* amorphous Zn61In33W6 oxide: r2SCAN+rVV10 (remark: a learned potential made the glass) harmonic c_V at 500 K 0.476 J/(g K), harmonic c_V at 600 K 0.488 J/(g K)
* amorphous Si56Al44 oxide: r2SCAN+rVV10 (remark: a learned potential made the glass) harmonic c_V at 500 K 0.988 J/(g K), harmonic c_V at 600 K 1.05 J/(g K)